With revPBE+D3, we obtain for modified-fluorite O2Ru a volume of the unit cell (Z = 4) of 114.2 Å³.
Calculations on AlN4SbSi (R3) with DFT (LDA) yield a volume of the unit cell (hexagonal axes, 21 atoms) of 351.4 Å³.
Calculations on Sr4GeSI2 (P2/m) with TM yield a volume of the unit cell of 276.6 Å³ and a number of formula units Z of 1.
Calculations on Zr5CBi3 (P63/mcm) with DFT (r2SCAN) yield a volume of the unit cell of 381.8 Å³, a number of atoms in the cell of 18 and a volume per atom of 21.21 Å³.
Calculations on GeSbScTe4 (R3m) with rev-vdW-DF2 yield a volume of the unit cell (hexagonal axes) of 648.1 Å³ and a number of atoms in the cell of 21.
Calculations on LiRhO2 (R-3m) with DFT (PBEsol) yield a volume of the unit cell (hexagonal axes, Z = 3) of 139.6 Å³.
Calculations on Be3Mg4S6Se (R3m) with SevenNet-0 (machine-learned potential) yield a volume of the unit cell (hexagonal axes) of 824.6 Å³ and a number of atoms in the cell of 42.
Calculations on Ir5Mn3 (Cmmm) with DFT (r2SCAN) yield a volume of the unit cell of 220.3 Å³ and a number of atoms in the cell of 16.